Simulation summary

With r2SCAN, we obtain for Cu₂Ga₂TeS₃ in C2 (remark: signs depend on the cell's orientation) a Pockels coefficient r12 of -1.06 pm/V and a Pockels coefficient r61 of -0.20 pm/V.
Calculations on K2LiLuSb2 in Ibam with r²SCAN+rVV10 yield a principal EFG component Vzz at the K site of -0.42 ×10²¹ V/m², a η of the EFG at K of 0.38, an absolute value of eQV_zz/h at the potassium nucleus of 0.618 MHz, a highest pure quadrupole resonance frequency of potassium of 0.316 MHz, a principal EFG component Vzz at the Li site of 0.057 ×10²¹ V/m² and a η of the EFG at Li of 0.75.
With r2SCAN, we obtain for the LiMg₄Ru₂H₁₃ (10-11) surface in P6₃/mmc (outermost layer MgH, subsurface MgH₃, from the bulk band edges) a surface IP of 5.70 eV.
With r2SCAN, we obtain for Pd₄Cu₃Si in Fmmm (no spin) a cell volume per atom of 13.2 A^3/atom.
Calculations on ZnAl2B2ON4 in P21 with r2SCAN yield a density of 3.59 g/cc, a decomposition energy (negative if stable) of 89 meV/atom and an energy of cohesion of 5.77 eV/atom.
Calculations on cubic TiN(100) on D019 Ti₃Al(10-10) with r²SCAN+rVV10 yield a separation work of 3.25 J m⁻², a minimum atom–atom distance between film and substrate of 2.02 Å and a Φ(film) − Φ(substrate) of -0.685 eV.
Calculations on Rb2TeBr4F2 in C2/m with r²SCAN+rVV10 yield a cell volume per atom of 28.9 A^3/atom.
With r2SCAN, we obtain for KOsOF₄ in C2/m an elastic stiffness C46 of -3.9 GPa.